Compound, Symmetry, Functional, Result
B₂C₈CdN₈, P3̄m1, PET-MAD-S 1.6+D3(BJ) (machine-learned potential), unit cell volume 311.6 Å³; number of atoms in the cell 19
osmium digermanide (OsGe₂), C2/m, r2SCAN+rVV10, conventional cell volume (Z = 4) 186.7 Å³
In₁₂La₂Pt₇, P6̄, r2SCAN+rVV10, unit cell volume (21 atoms) 444.8 Å³
GaMgPt₆, P4/mmm, MACE-MPA-0 (machine-learned potential), cell volume V 123.3 Å³; number of atoms in the cell 8
CsI₂K₂ORb, I4mm, r2SCAN+D3(BJ), volume of the unit cell 528.2 Å³; number of atoms in the cell 14
O₁₁Ta₂Y₄, P1̄, SevenNet-0 (machine-learned potential), volume of the unit cell 440.1 Å³; number of formula units Z 2; volume per atom 12.94 Å³
Fe₅In₃O₁₂, P3̄1m, r2SCAN+U, volume of the unit cell 691.8 Å³; number of atoms in the cell 60
F₉Li₁₁O₄V₂, R3̄m, r2SCAN+U, "unit cell volume (hexagonal axes, 78 atoms) 649.7 Å³"
Al₂As₄W, Pmn2₁, r2SCAN+rVV10, cell volume V (28 atoms) 596.1 Å³; volume per atom 21.29 Å³
AlCu₂Mo, F4̄3m, GGA-PBE, conventional cell volume 220.8 Å³; number of formula units Z 4; volume per atom 13.80 Å³
Na₅O₁₂Pu₃, P6̄2m, r2SCAN+U, volume of the conventional unit cell 273.8 Å³; number of atoms in the cell 20
IPbSbSeTe, R3̄m, r2SCAN+rVV10, cell volume (hexagonal axes) 1011 Å³; number of formula units Z 6
OY₄, Pm3̄m, LDA, unit cell volume (Z = 1) 111.5 Å³
SrMn2As2, P-3m1, LDA, conventional cell volume (5 atoms) 98.35 Å³
ZrTiSi2O8, I-4m2, r²SCAN, volume of the conventional unit cell 248.7 Å³; number of formula units Z 2; volume per atom 10.36 Å³
IrSn₂, Fm3̄m, MACE-MPA-0 (machine-learned potential), cell volume (Z = 4) 261.8 Å³